DFT results

crystal & space group & theory & result \\
\hline
CoNi2Sn6 intermetallic & #139 & SevenNet-0 (machine-learned potential) & unit-cell volume 370.7 Å³; number of atoms in the cell 18; volume per atom 20.59 Å³ \\
NiBi2 intermetallic & #63 & r2SCAN+rVV10 & unit cell volume (Z = 4) 296.9 Å³ \\
lead bismuth tantalum oxide PbBi2Ta2O9 & #139 & SCAN & unit cell volume (28 atoms) 375.5 Å³; volume per atom 13.41 Å³ \\
Y10BC & #12 & r²SCAN & unit-cell volume 699.0 Å³; number of formula units Z 2 \\
AgHg2InTe4 & I-42m & r2SCAN+rVV10 & volume of the conventional unit cell (Z = 2) 545.3 Å³ \\
sodium molybdenum rhenium oxide NaMoRe2O6 & #2 & r²SCAN & unit-cell volume (Z = 4) 512.0 Å³; volume per atom 12.80 Å³ \\
La5MgAl2 intermetallic & #38 & GGA-PBEsol & volume of the conventional unit cell 452.8 Å³; number of formula units Z 2 \\
zinc oxide ZnO & - & DFT-LDA & volume of the conventional unit cell (Z = 2) 46.06 Å³ \\
sodium gold chloride NaAuCl4 & #15 & MACE-MPA-0 (machine-learned potential) & unit cell volume 698.3 Å³; number of atoms in the cell 24 \\
BaSrInGaAl2 & Imm2 & HSE12 & volume of the unit cell 681.1 Å³; number of atoms in the cell 24 \\
manganese cobalt palladium antimonide Mn2Co2PdSb2 & #115 & r²SCAN & conventional cell volume (Z = 1) 113.9 Å³ \\
CuGaSeS & I212121 & r²SCAN & cell volume (Z = 4) 322.2 Å³ \\
Nb3SeS & Cmcm & rev-vdW-DF2 & volume of the conventional unit cell 372.5 Å³; number of formula units Z 4 \\
NbTaAl10 intermetallic & #148 & GGA-PBEsol & cell volume (hexagonal axes) 577.0 Å³; number of formula units Z 3 \\
Ti2CO2 & #119 & PET-MAD-S 1.6 (machine-learned potential) & unit cell volume 126.6 Å³; number of atoms in the cell 10 \\
AsF4 & #1 & r2SCAN+D3(BJ) & volume of the conventional unit cell (10 atoms) 142.6 Å³; volume per atom 14.26 Å³ \\
CaRhIn2 & Cmcm & r²SCAN & cell volume V (16 atoms) 355.4 Å³ \\
VWAl intermetallic & #156 & rev-vdW-DF2 & unit cell volume 43.94 Å³; number of formula units Z 1 \\
Rb6TeSe5 & #157 & GGA-PBEsol & unit-cell volume 463.9 Å³; number of atoms in the cell 12 \\
ordered W0.75Mo0.25Ta2 & #71 & GGA-PBEsol & cell volume 404.3 Å³; number of atoms in the cell 24 \\
Li4Fe3Ti3Sb2O16 & #1 & r2SCAN+U & conventional cell volume 299.9 Å³; number of formula units Z 1; volume per atom 10.71 Å³ \\
MgZnGeO4 & #74 & SevenNet-l3i5 (machine-learned potential) & unit cell volume 296.9 Å³; number of atoms in the cell 28 \\
millerite (NiS) & R3m & MACE-MPA-0 (a learned potential that was trained on PBE), at its own relaxed structure and not DFT's & volume of the unit cell (hexagonal axes, 18 atoms) 250.9 Å³; volume per atom 13.94 Å³ \\
Rb2BrF & P4/mmm & GGA-PBE & cell volume V (4 atoms) 142.0 Å³; volume per atom 35.51 Å³ \\
Mn2ZnO3 & Immm & PBE+U & cell volume (12 atoms) 131.9 Å³; volume per atom 10.99 Å³ \\
niobium tungsten germanide Nb2WGe2 & #127 & HISS+SOC & volume of the conventional unit cell 158.3 Å³; number of atoms in the cell 10 \\
NaCl-type GaTe & - & SevenNet-0 (machine-learned potential) & unit cell volume (8 atoms) 220.5 Å³ \\
Sn2Si4C5Ge & #156 & PET-OMat-S (machine-learned potential) & volume of the unit cell 167.5 Å³; number of atoms in the cell 12 \\
strontium molybdenum oxide Sr2Mo3O5 & #139 & r²SCAN & cell volume V 1117 Å³; number of formula units Z 8 \\
Zr2AuGa intermetallic & #123 & AM05 & cell volume V (Z = 1) 74.00 Å³ \\
Y2In intermetallic & #194 & SevenNet-l3i5 (machine-learned potential) & unit cell volume (6 atoms) 171.9 Å³; volume per atom 28.65 Å³ \\
AuAg4Sn intermetallic & #12 & BEEF-vdW & unit cell volume (12 atoms) 235.2 Å³; volume per atom 19.60 Å³ \\